Calculated properties

compound & symmetry & case & method & result & expt. \\
\hline
triclinic NaSb3O4I2 & P1 & - & r2SCAN, static, by perturbation theory & d_powder(ω = 0) 11.39 pm/V; maximum static nonlinear optical coefficient d over all directions for parallel polarisations 17.70 pm/V & - \\
hexagonal rhodium bismuth arsenide Rh6BiAs4 & P-6m2 & - & r²SCAN & net magnetization 0.00 μ_B/atom & - \\
monoclinic B2O3 & C2 & - & r2SCAN+rVV10 & density 2.48 g/cm3; formation energy with respect to competing phases 30 meV atom⁻¹; cohesive energy per atom 6.78 eV/atom & B2O3 (amorphous, vitreous): density 1.8766 g/cm³ (273 K); B2O3 (phase not stated): cohesive energy 3145.7 kJ/mol, or 6.5206 eV per atom (298 K, standard enthalpy of atomisation) \\
Rb3Fe4Cl12 & R-3 & - & r2SCAN+U+rVV10 fit to orders, Monte Carlo & Néel temperature from energy mapping 252 K & - \\
tetragonal CsO2 & - & under 4 GPa & rSCAN & electronic DOS in a window of about ±0.2 eV centered on the Fermi energy 2.098 states/eV per atom; ⟨vF⟩ 1.105 10⁵ m/s & - \\
tetragonal Zr2TcAl intermetallic & P4/mmm & - & r²SCAN & net magnetization 0.00 μ_B/atom & - \\
CaC2-type YC2 & - & -3% strain along the [001] axis, no transverse cell relaxation & GGA-PBEsol & electronic DOS in a window of about ±0.2 eV centered on the Fermi energy 0.236 states/eV per atom; ⟨vF⟩ 9.976 10⁵ m/s; Drude plasma energy ħω_p averaged over directions 7.224 eV; free-carrier plasma energy in the ab plane 6.642 eV; intraband plasma energy for polarisation parallel to the c axis 8.265 eV; orientation-averaged ρλ product 10.06 10⁻¹⁶ Ω m² & - \\
tetragonal sodium vanadium oxide Na3VO4(100) surface & I-42m & t_film = 7.5 Å & GGA-PBEsol & surface electron affinity χ 3.36 eV & - \\